{"formula": "Bi3O4F", "sg": "#166", "case": "electrons as charge carriers", "xc": "r²SCAN + spin-orbit coupling", "Seebeck coefficient at 300 K (doping 1e+18 per cm³) [μV/K]": -658, "Seebeck coefficient at 300 K (doping 1e+19 per cm³) [μV/K]": -460, "Seebeck coefficient at 300 K (doping 1e+20 per cm³) [μV/K]": -265, "Seebeck coefficient at 300 K (doping 1e+21 per cm³) [μV/K]": -95}
{"formula": "ordered Cu3Si0.5Ge0.5", "sg": "#25", "case": "uniaxially strained by -3% along [100]", "xc": "DFT (r2SCAN)", "lattice constant a [Å]": 4.002, "lattice constant b [Å]": 5.266, "lattice constant c [Å]": 4.529, "density [g/cm³]": 8.385, "mean distance to the nearest neighbour [Å]": 2.495, "shortest distance from Si to its first shell of neighbours [Å]": 2.474}
{"formula": "RuTa2O7F", "sg": "Cmmm", "case": "at 300 K", "xc": "DFT (r2SCAN)", "median free path (heat carriers) [nm]": 29, "median speed (heat carriers) [km/s]": 3.7, "median lifetime (heat carriers) [ps]": 5.6}
{"formula": "Pd5AuTe", "sg": "P4/mmm", "xc": "DFT (r2SCAN)", "elastic constant (C11) [GPa]": 179, "elastic constant (C12) [GPa]": 128, "elastic constant (C13) [GPa]": 135, "elastic constant (C33) [GPa]": 184, "elastic constant (C44) [GPa]": 57.3, "elastic constant (C66) [GPa]": 51.2}
{"formula": "hexagonal lanthana", "sg": "#164", "case": "Au replacing La", "xc": "hybrid DFT (HSE06)", "transition level above valence band (0/-2) [eV]": 2.21, "transition level below conduction band (0/-2) [eV]": 3.06, "transition level above valence band (-2/-4) [eV]": 4.25, "transition level below conduction band (-2/-4) [eV]": 1.03}
{"formula": "PdIrVS4", "sg": "#74", "xc": "DFT (r2SCAN)", "states at the Fermi level [per eV per atom]": 0.53}
{"formula": "Ag5Se2Cl", "sg": "#12", "xc": "hybrid DFT (HSE06)", "theoretical smallest direct gap [eV]": 2.373, "hole mass (harmonic mean over directions) [m_e]": 0.825}
{"formula": "Mn2Fe5Pt", "sg": "#44", "xc": "MACE-MPA-0 (machine-learned potential)", "remark": "not the ground state", "lowest optical phonon at the zone centre (negative if imaginary) [cm⁻¹]": 60.20}
{"formula": "In5AlPSb5", "sg": "#1", "case": "Cd replacing In (site 2 of 5), 1 in every 20 substituted", "xc": "DFT (r2SCAN)", "substitution energy [eV]": 0.42}
{"formula": "KYHfTiO6", "sg": "P21/c", "xc": "hybrid DFT (HSE06)", "theoretical least direct gap [eV]": 3.18}
{"formula": "K2AgAs3Se6", "sg": "#14", "case": "Se-site vacancy, atomic position 4e: 0.09, 0.22, 0.06", "xc": "hybrid DFT (HSE06)", "remark": "further charges may be stable", "transition level above valence band (+2/+1) [eV]": 0.10, "transition level below conduction band (+2/+1) [eV]": 2.03, "transition level above valence band (+1/0) [eV]": 0.82, "transition level below conduction band (+1/0) [eV]": 1.31}
{"formula": "MgF2(100)/Bi2Te3(0001) stack", "xc": "r²SCAN+rVV10", "work of separation [J/m²]": 0.17, "shortest distance across [Å]": 3.19, "interface dipole [eV]": -0.02}
{"formula": "Ag3Pd3IrO8", "sg": "#12", "xc": "DFT (r2SCAN)", "mean Bader basin volume (Ag) [Å³]": 18.9, "mean Bader basin volume (Pd) [Å³]": 15.5, "mean Bader basin volume (Ir) [Å³]": 11.2, "mean Bader basin volume (O) [Å³]": 11.1}
{"formula": "Mo3Co2N", "sg": "#213", "case": "isolated Rh impurity", "xc": "DFT (r2SCAN)", "remark": "it replaces Co; with a chemical potential of 0.0 eV for the replaced atom", "heat of solution from its element [eV]": -0.60}
{"formula": "Sc3Hf2In3", "sg": "#71", "xc": "DFT (r2SCAN)", "largest spin moment within a sphere [μB]": 0.23}
{"formula": "CuAuGa2S4", "sg": "#82", "xc": "HSE06 + spin-orbit coupling", "undoped Seebeck coefficient with scattering by density of states (900 K) [μV/K]": -874}
{"formula": "ε-tetramanganese nitride", "case": "uniaxially strained by +1% along [001]", "xc": "PET-OMat-S (machine-learned potential)", "remark": "without LO-TO splitting", "top optical phonon [cm⁻¹]": 621}
{"formula": "Y2HfIn3", "sg": "#123", "xc": "r²SCAN+SOC", "theoretical band gap [eV]": 0.00}
{"formula": "Sr3Al2TiO9", "sg": "#164", "xc": "DFT (r2SCAN)", "mean Bader basin volume (Sr) [Å³]": 14.9, "mean Bader basin volume (Al) [Å³]": 3.1, "mean Bader basin volume (Ti) [Å³]": 6.6, "mean Bader basin volume (O) [Å³]": 12.4}
{"formula": "Ta2V3Ru", "sg": "R-3m", "xc": "DFT (r2SCAN)", "mean Bader basin volume (Ta) [Å³]": 16.8, "mean Bader basin volume (V) [Å³]": 12.0, "mean Bader basin volume (Ru) [Å³]": 20.4}
{"formula": "ordered CuIn0.5Ga0.5Te2", "sg": "#82", "case": "(110)-plane biaxial strain: +2.25%, cell clamped out of plane", "xc": "DFT (r2SCAN)", "lowest optical phonon at the zone centre (negative if imaginary) [cm⁻¹]": 57.13}
{"formula": "C6H5AlO6P2", "sg": "#14", "xc": "r²SCAN+rVV10", "electron mass (along b) [m_e]": 5.0, "electron mass (at 8° from the normal to the ab plane) [m_e]": 5.5, "electron mass (at 8° from a) [m_e]": 14}
{"formula": "La3Rh4Ge2", "sg": "C2/m", "xc": "DFT (r2SCAN)", "states at the Fermi level per eV per atom of its element (La 5d)": 0.46, "states at the Fermi level per eV per atom of its element (La 4f)": 0.062, "states at the Fermi level per eV per atom of its element (Rh 4d)": 0.37, "states at the Fermi level per eV per atom of its element (Ge 4s)": 0.035, "states at the Fermi level per eV per atom of its element (Ge 4p)": 0.32}
{"formula": "Sn(100)/SnO(001) interface", "xc": "r²SCAN+rVV10", "remark": "this method failed a lab check: a work of adhesion's change between two substrates", "work of separation [J/m²]": 0.37, "work of adhesion (at most twice the metal's surface energy) [J/m²]": 0.37, "contact angle [degrees]": 113}